DFT results

| crystal | symmetry | case | theory | result |
|---|---|---|---|---|
| m-HfO₂ | - | Cuᵢ-Si_Hf associate | HSE06 hybrid DFT | M_tot (q = +3) 0 μ_B; M_tot (q = +2) 1 μ_B; M_tot (q = +1) 0 μ_B; M_tot (q = 0) 1 μ_B; M_tot (q = -1) 0 μ_B |
| ordered Hf₀.₅Zr₀.₅O₂ | Pc | Sc_Hf-F_O associate, long-range-ordered alloy | HSE06 hybrid DFT | M_tot (q = +1) 1 μ_B; M_tot (q = 0) 0 μ_B; M_tot (q = -1) 1 μ_B; M_tot (q = -2) 0 μ_B |